Q: What does r²SCAN give for CoErSi in Pnma?
A: The volume of the unit cell is 194.4 Å³, the number of formula units Z is 4 and the volume per atom is 16.20 Å³.

Q: What does PET-OMat-S (machine-learned potential) give for NiAs-type IrSn?
A: The volume of the unit cell is 79.67 Å³ and the number of formula units Z is 2.

Q: What does r²SCAN give for HgGa4Sb4Te in R3m?
A: The volume of the unit cell (hexagonal axes, Z = 3) is 900.5 Å³.

Task: estimate the HSE result for FrI₂K₂ORb in I4mm.
Answer: volume of the unit cell 567.2 Å³, number of atoms in the cell 14 and volume per atom 40.51 Å³

Task: estimate the r²SCAN+rVV10 result for chalcopyrite silver aluminum diselenide.
Answer: volume of the unit cell (Z = 4) 388.3 Å³ and volume per atom 24.27 Å³

Q: What does GGA-PBEsol give for FeSe in P63/mmc?
A: The volume of the unit cell (4 atoms) is 59.22 Å³ and the volume per atom is 14.81 Å³.

Q: What does HSE06+D3 give for CaIn₂Se₄ in Cccm?
A: The volume of the unit cell (28 atoms) is 730.8 Å³.

Q: What does r²SCAN+D3(BJ) give for AsMgSe₃ in R-3?
A: The volume of the unit cell (hexagonal axes) is 738.6 Å³, the number of atoms in the cell is 30 and the volume per atom is 24.62 Å³.

Q: What does HISS give for Ba₅Mg in P4/mmm?
A: The volume of the unit cell is 361.8 Å³ and the number of formula units Z is 1.

Task: estimate the GGA-PBE result for Ag₂MnSn in Fm-3m.
Answer: volume of the unit cell (Z = 4) 300.8 Å³

Q: What does r²SCAN+rVV10 give for ReRh₂ in Immm?
A: The volume of the unit cell is 82.85 Å³ and the number of formula units Z is 2.

Task: estimate the HSE result for InMgZr₂ in P4/mmm.
Answer: volume of the unit cell (Z = 1) 88.90 Å³